Within r2SCAN meta-GGA, SrMgC4 (R32) is found to have a cell volume V (hexagonal axes) of 996.8 Å³ and a number of formula units Z of 9.

Within GFN1-xTB (tight binding), InAs is found to have a unit-cell volume of 225.4 Å³ and a number of formula units Z of 4.